Calculated properties

Rb2CeTbSe4 (P2/m) by HSE06 (remark: 4f levels left out) => computed smallest valence-to-conduction band separation at the same k-point 2.82 eV